Calculated properties

r²SCAN+U run on RbMnGaF6 (space group P312) finished: Mn NQCC (absolute value) = 21.3 MHz, highest-frequency Mn NQR line = 6.38 MHz, EFG tensor eigenvalue V_zz for Ga = 0.45 ×10²¹ V/m², asymmetry parameter of the electric field gradient at Ga = 0.00, Ga NQCC (absolute value) = 1.85 MHz, highest-frequency Ga NQR line = 0.923 MHz
r2SCAN run on La4ZnGa3 (space group I4/mmm) finished: Zn NQCC (absolute value) = 0.480 MHz, highest-frequency Zn NQR line = 0.144 MHz
r2SCAN run on RuGa (space group C2/m) finished: Ga NQCC (absolute value) = 26.3 MHz, highest-frequency Ga NQR line = 13.3 MHz